compound, symmetry, functional, remark, ΔH_mix relative to Mg₃Bi₂ (P-3m1) and Mg₃As₂ (P-3m1) [meV atom⁻¹]
BiMg₃As, C2/m, DFT (LDA), doubtful: it includes the strain energy of another functional's geometry, 38.48